Simulation summary

Hf17TiO19N11 (space group #8) | r2SCAN meta-GGA | formation energy: -3.0 eV per atom
sodium copper manganese selenide NaCuMnSe2 (space group #8), under biaxial strain of +0.8% in the (001) plane | r2SCAN meta-GGA | lattice constant a: 7.141 Å | lattice constant b: 4.125 Å | lattice constant c: 7.105 Å | density: 4.751 g/cm³ | mean distance to the nearest neighbour: 2.584 Å | shortest distance from Cu to its first shell of neighbours: 2.502 Å
CsBi2Br7 (space group P-1), holes | r²SCAN+SOC (remark: The holes are so heavy that they may hop rather than move in bands, which the calculation assumes) | Seebeck coefficient at 900 K (doping 1e+18 per cm³): 789 μV/K | Seebeck coefficient at 900 K (doping 1e+19 per cm³): 591 μV/K | Seebeck coefficient at 900 K (doping 1e+20 per cm³): 392 μV/K | Seebeck coefficient at 900 K (doping 1e+21 per cm³): 192 μV/K
melt-quenched amorphous SiO2, nitrogen incorporated on the oxygen site, avg. over sites, E_F = 0 at the VBM, N2 and O2 molecule references | r2SCAN meta-GGA (remark: the same calculation in HSE06 failed its lab check; a learned potential made the glass) | formation energy (charge +1): 4.95 eV | formation energy (charge 0): 5.29 eV | formation energy (charge -1): 8.27 eV
Sc-Ir-Pd compound Sc2IrPd (space group #225) | r2SCAN meta-GGA | mean Bader basin volume (Sc): 10.1 Å³ | mean Bader basin volume (Ir): 26.8 Å³ | mean Bader basin volume (Pd): 21.5 Å³
SrZn11Al (space group C2/m) | r2SCAN meta-GGA | colour CIELAB (L*): 90 | colour CIELAB (a*): -1 | colour CIELAB (b*): -1 | colour CIELAB (C*): 1
uranium neptunium nitride U2NpN6 (space group #12) | r2SCAN meta-GGA | mean Bader charge (U): 2.59 e | mean Bader charge (Np): 2.43 e | mean Bader charge (N): -1.27 e
strontium niobium oxide SrNb2O5 (space group #10) | r²SCAN+rVV10 | volume: 13 Å³ per atom